Computed values

We ran r2SCAN meta-GGA on AlH3 in Fd-3m and found that its electron effective mass is 0.53 electron masses.

We ran r2SCAN+SOC on electrons in BaB6 in Pm-3m (remark: The undoped crystal's own electrons and holes change the coefficient by 10 μV/K or more up to 10¹⁹ per cm³ at 300 K, up to 10²⁰ at 600 K and up to 10²⁰ at 900 K, and the second set's often at heavier doping and lower temperature too. Those values hang on the gap, and on giving electrons and holes the same relaxation time. r2SCAN usually makes a gap too narrow. HSE06 gives these bands a gap of 0.40 eV) and found that its highest power factor over relaxation time (with a coefficient of at least 100 microvolt per K, 300 K) is 6.4 ×10¹⁰ W/(m K² s), its highest power factor over relaxation time (with a coefficient of at least 100 microvolt per K, 600 K) is 17 ×10¹⁰ W/(m K² s) and its highest power factor over relaxation time (with a coefficient of at least 100 microvolt per K, 900 K) is 30 ×10¹⁰ W/(m K² s).

When CuHg2AlTe4 in I-42m is calculated with r2SCAN+SOC (remark: doubtful: the gap is so narrow that the bands may be inverted), the hole mass (harmonic mean over directions) is 0.067 m_e.

We ran r2SCAN meta-GGA on Sc3Si5/6H-SiC(0001) and found that its interface energy is 1.34 J/m².

When Be2Cd2SeTe3 in Amm2 is calculated with HSE06 hybrid DFT, the theoretical band gap is 1.88 eV.

When V6Cr5Ni in Immm is calculated with r2SCAN meta-GGA, the density is 6.87 g/cm³.

We ran HSE06 hybrid DFT on CaScNi2Ga2 in P-3m1 (remark: without LO-TO splitting) and found that its highest zone-center phonon is 248 cm⁻¹.

When RbKAs in R-3m is calculated with r2SCAN meta-GGA, the theoretical least direct gap is 0.38 eV.

We ran r2SCAN meta-GGA on Ni3VSe3S in R3m and found that its electrons per atom (filled shells, S 3p) is 4.6 and its band centre from the Fermi level (filled shells, S 3p) is -4.57 eV.

When KUSi2O7 in P4/mbm is calculated with HSE06 hybrid DFT, the electronic permittivity is 2.85, the refractive index is 1.69, the birefringence is 0.089, the reflectance below the gap is 0.065 and the electronic polarisability is 15.9 Å³ per formula unit.

We ran r2SCAN meta-GGA on CoBe8Ga in R3m and found that its shear modulus is 143 GPa and its Young's modulus is 321 GPa.

We ran r2SCAN+rVV10 on SiO2(001) (P41212) on a monoclinic HfZrO4(001) [ferroelectric hafnia (100)] substrate and found that its work of separation is 3.19 J/m², its shortest distance across is 1.64 Å and its interface dipole is 1.36 eV.

We ran r2SCAN meta-GGA on BaSr2Mg in P4mm and found that its density of states within about 0.2 eV of the Fermi level is 1.079 states/eV per atom, its mean Fermi velocity is 2.741 10⁵ m/s, its Drude plasma energy (mean over directions) is 2.623 eV, its Drude plasma energy (in the basal plane) is 2.620 eV, its Drude plasma energy (along c) is 2.628 eV and its resistivity times mean free path, ρλ (mean over directions) is 28.26 10⁻¹⁶ Ω m².

We ran r2SCAN meta-GGA on IrAlO4 in I41md (remark: doubtful: two programs disagree under PBEsol) and found that its reflectance at 589 nm is 28.74 %, its extinction coefficient at 589 nm is 1.439 and its extinction coefficient at 193 nm is 0.992.

When a Sb_Al center in GaAl2Sb3 in Cc (4a (0.0, 0.42, 1.0)) is calculated with r2SCAN+rVV10 with HSE06 band edges, the transition level above valence band (+2/+1) is 0.47 eV, the transition level below conduction band (+2/+1) is 1.11 eV, the transition level above valence band (+1/0) is 0.83 eV, the transition level below conduction band (+1/0) is 0.75 eV, the transition level above valence band (0/-1) is 1.43 eV and the transition level below conduction band (0/-1) is 0.16 eV.

We ran r2SCAN meta-GGA on Sc2MgHf2 in R-3m and found that its field gradient Vzz (Sc) is -0.82 ×10²¹ V/m², its field gradient's asymmetry (Sc) is 0.00, its quadrupole coupling size (Sc) is 4.35 MHz, its highest NQR line (Sc) is 0.931 MHz, its field gradient Vzz (Mg) is -1.65 ×10²¹ V/m² and its field gradient's asymmetry (Mg) is 0.00.

When the monoclinic HfZrO4(001) [ferroelectric hafnia (100)]/tetragonal CaMoO4(001) heterointerface is calculated with r2SCAN+rVV10 with HSE06 band edges, the valence offset (film less substrate) is 0.57 eV and the conduction offset (film less substrate) is 1.47 eV.

We ran r2SCAN meta-GGA on Mo3Al2Si4 in C222 and found that its bulk modulus is 198 GPa.

We ran MACE-MPA-0 (machine-learned potential) on Sr2P2O7 in C2/m (+2.25% shear strain between [001] and [010]) and found that its energy relative to the unstrained cell is 0.810 meV/atom and its shear stress is 0.758 GPa.

Measurements on CaAl2O4 (krotite, P21/c) find a density of 2.94 g/cm³. When calcium ferrite-type CaAl2O4 in Pnma is calculated with r2SCAN meta-GGA, the density is 3.99 g/cm³, the energy above competing phases is 32 meV/atom and the cohesive energy is 6.24 eV/atom.

When amorphous Zn76Mg24 oxide is calculated with r2SCAN+rVV10 (remark: a learned potential made the glass; this method failed its lab check; its conductivities tend to be low), the Allen-Feldman thermal conductivity (100 K) is 0.459 W/(m K), the Allen-Feldman thermal conductivity (150 K) is 0.595 W/(m K), the Allen-Feldman thermal conductivity (200 K) is 0.688 W/(m K), the Allen-Feldman thermal conductivity (250 K) is 0.752 W/(m K), the Allen-Feldman thermal conductivity (400 K) is 0.848 W/(m K) and the Allen-Feldman thermal conductivity (500 K) is 0.876 W/(m K).

We ran r2SCAN meta-GGA on the amorphous Hf0.9Sc0.1O1.67N0.19/GaN heterojunction (remark: a learned potential made the glass) and found that its insulator density is 8.614 g/cm³ and its insulator's optical permittivity is 4.383.

When ZrI3 in P63/mcm is calculated with PBEsol+SOC, the resistivity at 300 K (a) is 410 μΩ cm and the resistivity at 300 K (c) is 110 μΩ cm.

When Co3NiP4 in Pm is calculated with r2SCAN meta-GGA, the states at the Fermi level is 0.47 per eV per atom.

Measurements on CdSe (hexagonal, P63mc) find a zone-centre LO phonon of 210 cm⁻¹ (298 K). We ran r2SCAN+rVV10 on CdSe in P42/mnm (remark: has imaginary modes) and found that its most imaginary phonon frequency is -8 cm-1, its highest phonon frequency is 221 cm-1 and its highest longitudinal phonon frequency at gamma is 221 cm-1.

When TaNiS5 in Cmcm is calculated with r2SCAN+rVV10, the rms displacement along one axis at 298 K (Ni) is 0.082 Å, the rms displacement along one axis at 298 K (Ta) is 0.077 Å and the rms displacement along one axis at 298 K (S) is 0.092 Å.

We ran HSE06+BSE on Ag3TaSSe3 in R3m and found that its binding energy of the lowest direct exciton is 0.649 eV and its energy of the lowest bright exciton is 2.517 eV.

We ran r2SCAN meta-GGA on Ni5AlAs2 in Immm and found that its states at the Fermi level per eV per atom of its element (Ni 3d) is 0.78, its states at the Fermi level per eV per atom of its element (Al 3p) is 0.22, its states at the Fermi level per eV per atom of its element (As 4s) is 0.063 and its states at the Fermi level per eV per atom of its element (As 4p) is 0.45.

When electron transport in AgAl3As2Te2 in P-4m2 is calculated with HSE06+SOC, the Seebeck coefficient at 300 K (doping 1e+18 per cm³) is -435 μV/K, the Seebeck coefficient at 300 K (doping 1e+19 per cm³) is -239 μV/K, the Seebeck coefficient at 300 K (doping 1e+20 per cm³) is -66 μV/K and the Seebeck coefficient at 300 K (doping 1e+21 per cm³) is -41 μV/K.

When Sb substituting for Si in SiSTe in P-1 (1 in 12) is calculated with DD-PBE0, the theoretical widest gap near the Fermi level is 1.106 eV and the largest spin moment on one atom is 0.220 μB.

When the (10-10) surface of BaMn2F6 in P-31m (outermost layer a half layer of BaF2, subsurface Mn, from the bulk band edges) is calculated with r2SCAN+U, the surface electron affinity is 2.14 eV.

We ran r2SCAN meta-GGA on Fr2KAm2Si4O14 in Cmmm and found that its field gradient Vzz (Si) is 2.39 ×10²¹ V/m² and its field gradient's asymmetry (Si) is 0.89.